{"compound": "NaSr2Fe2O6", "space_group": "I4/mmm", "method": "r2SCAN", "remark": "the magnetic order is undecided", "largest atomic moment [μB]": 3.30, "magnetisation [T]": 0.00, "size of the spin polarisation at Fermi level [%]": 0.0}
{"compound": "rock-salt ScSb", "space_group": "Fm-3m", "method": "PBEsol", "electron-phonon coupling constant λ": 0.116, "electrons' mean free path at 300 K [nm]": 25.61}
{"compound": "Au2 O4 Rh1 Zn1", "space_group": "P2/m, #10", "method": "r2SCAN", "energy above competing phases [meV/atom]": -11, "states at Fermi level [per eV per atom]": 0.56}
{"compound": "Mo1 Pt5 Si1", "space_group": "P4/mmm, #123", "method": "r2SCAN", "volume [Å³ per atom]": 15.4}